With r2SCAN, we obtain for LaP<sub>2</sub>O<sub>2</sub>N<sub>3</sub> (P2<sub>1</sub>/c) a magnetic moment per atom of 0.00 μ_B/atom.
Calculations on Ca<sub>3</sub>Sc(BO<sub>3</sub>)<sub>3</sub> (R-3) with r2SCAN yield a magnetic moment per atom of 0.00 μ_B/atom.
Calculations on Cs2HgGe (Cmcm) with r²SCAN+rVV10 yield a magnetic moment per atom of 0.00 μ_B/atom.
Calculations on CrCu<sub>4</sub> (I4/m) with LDA yield a magnetic moment per atom of 0.65 μ_B/atom.
Calculations on HfInGa<sub>2</sub> (P2/m) with r2SCAN yield a magnetic moment per atom of 0.00 μ_B/atom.
With r2SCAN, we obtain for Ba3SnO5 (I4/mcm) a magnetic moment per atom of 0.00 μ_B/atom.
Calculations on Ba<sub>3</sub>Ru<sub>2</sub>O<sub>6</sub>(O<sub>2</sub>)<sub>3</sub> (C2/m) with r2SCAN yield a magnetic moment per atom of 0.12 μ_B/atom.
Calculations on GaGeAs (P4<sub>1</sub>2<sub>1</sub>2) with r²SCANh yield a magnetic moment per atom of 0.00 μ_B/atom.